| Compound | Symmetry | Functional | Spin Hall conductivity in r2SCAN with the spin along its own flow [ħ/e S/cm] | Spin Hall conductivity in r2SCAN [ħ/e S/cm] |
|---|---|---|---|---|
| rhombohedral ordered PaSb0.5As0.5 | R-3m, rhombohedral | r2SCAN, intrinsic part, bands filled at 300 K | 20 | -382 |